DFT results

Compound & Symmetry & Theory & Remark & Result \\
\hline
Ca$_{4}$Ni$_{3}$CoSi$_{8}$O$_{24}$ & P2 & HSE06 & - & max. abs. magnetic moment per Co atom (within atomic spheres) 2.64 μB; max. abs. magnetic moment per Ni atom (within atomic spheres) 1.74 μB \\
Ag$_{2}$PdAuCl$_{8}$ & P$\bar{1}$ & HSE06 & - & max. abs. magnetic moment per Ag atom (within atomic spheres) 0.17 μB \\
Rb$_{2}$KPbF$_{8}$ & P2/m & HSE06 & - & max. abs. magnetic moment per F atom (within atomic spheres) 0.48 μB \\
Ac$_{2}$FeRhO$_{6}$ & P2$_{1}$/c & HSE06 & - & max. abs. magnetic moment per Fe atom (within atomic spheres) 3.98 μB \\
Ba3ScZr2O9 & P-3m1 & HSE06 & - & max. abs. magnetic moment per O atom (within atomic spheres) 0.15 μB \\
YbMnSi$_{2}$O$_{7}$ & C2 & HSE06 & - & max. abs. magnetic moment per Mn atom (within atomic spheres) 3.35 μB; max. abs. magnetic moment per Yb atom (within atomic spheres) 0.99 μB \\
Zn$_{4}$CoO$_{5}$ & P3m1 & HSE06 & - & max. abs. magnetic moment per Co atom (within atomic spheres) 2.48 μB \\
Ca3OsN3 & Cmcm & HSE06 & - & max. abs. magnetic moment per Os atom (within atomic spheres) 0.32 μB; max. abs. magnetic moment per N atom (within atomic spheres) 0.13 μB \\
CsCuInP$_{6}$O$_{18}$ & P$\bar{1}$ & HSE06 & - & max. abs. magnetic moment per Cu atom (within atomic spheres) 0.81 μB \\
RuAs3O9 & P-1 & HSE06 & - & max. abs. magnetic moment per Ru atom (within atomic spheres) 0.65 μB \\
Ba$_{2}$SmMoO$_{6}$ & P$\bar{1}$ & HSE06 & 4f moments left out & max. abs. magnetic moment per Mo atom (within atomic spheres) 0.50 μB \\
NaCu₂UBr₈ & No. 2 & HSE06 & - & max. abs. magnetic moment per U atom (within atomic spheres) 1.93 μB; max. abs. magnetic moment per Cu atom (within atomic spheres) 0.35 μB \\